First-principles data

formula  space group  method  remark  n-type doping limit below the CBM [eV]
(H3O)LiSO4  Pna21, orthorhombic  r2SCAN with HSE06 band edges  only lower bounds  4.12